{"compound": "rhombohedral ordered In₀.₂₅Al₀.₇₅P₀.₇₅Sb₀.₂₅", "space_group": "No. 160", "method": "r2SCAN+D4+SOC", "volume [Å³ per atom]": 23.6}
{"compound": "Sb2O3", "space_group": "Pccn", "system": "O vacancy, site 4c at 0.25 0.25 0.02, in the growth that favours it most", "method": "r2SCAN with HSE06 band edges", "remark": "further charges may be stable", "formation energy in the +2 charge state with the Fermi level at the valence band maximum [eV]": -2.84, "formation energy in the 0 charge state with the Fermi level at the valence band maximum [eV]": 1.22}
{"compound": "orthorhombic Y₂CoC", "space_group": "No. 71", "system": "(105) surface plane, outermost layer Y, subsurface CoC", "method": "r2SCAN+rVV10", "μ_loc (topmost Co atoms) [μ_B]": 0.51}
{"compound": "Rb2Li14Pb3O14", "space_group": "Immm", "system": "Ba on Rb's site, in the growth that favours it most", "method": "r2SCAN with HSE06 band edges", "remark": "further charges may be stable", "defect formation energy with E_F halfway between the VBM and CBM [eV]": 0.15}
{"compound": "rhombohedral ordered Mg₂Sn₀.₅Ge₀.₅", "space_group": "No. 166", "method": "r2SCAN+SOC", "remark": "The undoped crystal's own electrons and holes change the coefficient by 10 μV/K or more up to 10¹⁹ per cm³ at 300 K, up to 10¹⁹ at 600 K and up to 10²⁰ at 900 K, and the second set's often at heavier doping and lower temperature too. Those values, of which some even have their sign reversed, hang on the gap, and on giving electrons and holes the same relaxation time. r2SCAN usually makes a gap too narrow. HSE06 gives these bands a gap of 0.13 eV", "intrinsic Seebeck coefficient along the a axis at 300 K [μV K⁻¹]": -23, "intrinsic Seebeck coefficient along the a axis at 600 K [μV K⁻¹]": -41, "intrinsic Seebeck coefficient along the a axis at 900 K [μV K⁻¹]": -54, "intrinsic S_cc(300 K) [μV K⁻¹]": -183, "intrinsic S_cc(600 K) [μV K⁻¹]": -138, "intrinsic S_cc(900 K) [μV K⁻¹]": -131}
{"compound": "tetragonal Rb₂PaO₄", "space_group": "No. 139", "method": "HSE06", "maximum absolute site-projected moment within O spheres [μ_B]": 0.32, "maximum absolute site-projected moment within Pa spheres [μ_B]": 0.13}
{"compound": "monoclinic SnAs", "space_group": "No. 12", "method": "HSE06", "calculated band gap of the monolayer [eV]": 1.81}
{"compound": "monoclinic K₂TlNpS₄", "space_group": "No. 10", "method": "r2SCAN+rVV10", "modulus of the Np atomic spin moment with SO coupling [μ_B]": 2.45, "modulus of the S atomic spin moment with SO coupling [μ_B]": 0.11}
{"compound": "tetragonal YNi₄Ge₂", "space_group": "No. 136", "method": "r2SCAN", "shear elastic modulus [GPa]": 64, "elastic modulus [GPa]": 170}
{"compound": "marcasite-type FeP₂", "method": "r2SCAN+SOC", "remark": "The undoped crystal's own electrons and holes change the coefficient by 10 μV/K or more up to 10¹⁹ per cm³ at 600 K and up to 10²⁰ at 900 K, and the second set's often at heavier doping and lower temperature too. Those values, of which some even have their sign reversed, hang on the gap, and on giving electrons and holes the same relaxation time. r2SCAN usually makes a gap too narrow. HSE06 gives these bands a gap of 1.54 eV", "intrinsic electrical conductivity divided by the relaxation time at 600 K [×10¹⁸ per Ω m s]": 0.028, "intrinsic electrical conductivity divided by the relaxation time at 900 K [×10¹⁸ per Ω m s]": 0.45}
{"compound": "ScZr2Zn9", "space_group": "R-3m", "method": "r2SCAN", "n(Sc 3d) per atom summed over filled states": 2.2, "E_F-referenced center of mass of the occupied Sc 3d partial DOS [eV]": -1.47, "n(Zr 4d) per atom summed over filled states": 3.6, "E_F-referenced center of mass of the occupied Zr 4d partial DOS [eV]": -1.63, "n(Zn 3d) per atom summed over filled states": 10, "E_F-referenced center of mass of the occupied Zn 3d partial DOS [eV]": -7.55}
{"compound": "monoclinic Pt₅Al", "space_group": "No. 12", "method": "r2SCAN", "real relative permittivity (n² − k²) at 633 nm": -13, "imaginary part of the dielectric function at 633 nm": 22}
{"compound": "tetragonal LaThTaN₄", "space_group": "No. 107", "method": "r2SCAN shifted to the HSE06 gap", "n_o(589 nm)": 3.15, "c-axis refractive index at 589 nm": 3.23}
{"compound": "Ca2Cu3O5", "space_group": "Cmmm", "method": "r2SCAN and HSE06", "low-frequency dielectric constant": 12.1}
{"compound": "monoclinic AgP₃Se₆", "space_group": "No. 5", "system": "free carriers (electrons)", "method": "HSE06+SOC", "maximum power factor per unit relaxation time (PF/τ) at 300 K [×10¹⁰ W/(m K² s)]": 6.3, "maximum power factor per unit relaxation time (PF/τ) at 600 K [×10¹⁰ W/(m K² s)]": 19, "maximum power factor per unit relaxation time (PF/τ) at 900 K [×10¹⁰ W/(m K² s)]": 30}
{"compound": "SrAuZn2Sn", "space_group": "I4mm", "method": "MGGAC", "D(E) averaged from about 0.2 eV below to about 0.2 eV above E_F [states/eV per atom]": 0.322}
{"compound": "LiAu2Br5", "space_group": "P1", "method": "r2SCAN+SOC", "hole-band spin splitting [meV]": 34, "spin-splitting parameter α of the valence band [eV Å]": 0.27, "spin-orbit-induced spin splitting in the conduction band [meV]": 23, "spin-splitting coefficient α_CB [eV Å]": 0.28}
{"compound": "monoclinic LiCa₂SiN₃", "space_group": "No. 14", "method": "HSE06", "high-frequency dielectric constant ε_∞": 4.49, "RI": 2.12, "birefringence": 0.032, "below-bandgap Fresnel reflectance": 0.129, "optical polarizability [Å³ per formula unit]": 11.3}
{"compound": "tetragonal Ca₃In₁₂Ga", "space_group": "No. 123", "method": "r2SCAN", "bare Drude plasma energy [eV]": 5.71, "lowest of the three principal unscreened plasma energies [eV]": 4.27, "lowest plasmon energy [eV]": 11.51, "plasmonic FOM (−Re ε/Im ε) at 633 nm": 2.1, "absorptance averaged over the solar spectrum in the opaque limit [%]": 15, "T_vis of a 10 nm film [%]": 20}
{"compound": "tetragonal La₂Rh₄ZnGa₃", "space_group": "No. 115", "system": "lithium substitutional on zinc, substitution level 1/4", "method": "r2SCAN+rVV10", "D(E) averaged from about 0.4 eV below to about 0.4 eV above E_F [states/eV per atom]": 0.447}
{"compound": "TiNi5Al4", "space_group": "P4/mmm", "system": "on the lattice of ScNi5Al4", "method": "LDA", "D(E) averaged from about 0.2 eV below to about 0.2 eV above E_F [states/eV per atom]": 0.693}
{"compound": "VRu2Pt", "space_group": "P4/mmm", "method": "r2SCAN", "elastic tensor component C11 [GPa]": 478, "elastic tensor component C12 [GPa]": 191, "elastic tensor component C13 [GPa]": 228, "elastic tensor component C33 [GPa]": 446, "elastic tensor component C44 [GPa]": 240, "elastic tensor component C66 [GPa]": 211}
{"compound": "orthorhombic TaVO₅", "space_group": "No. 62", "method": "r2SCAN", "average electron effective mass [m_0]": 0.78}
{"compound": "SrH2PbO2Br2", "space_group": "Cm", "system": "(010) surface, 6.0 Å film", "method": "HSE06", "calculated band-gap energy [eV]": 4.29}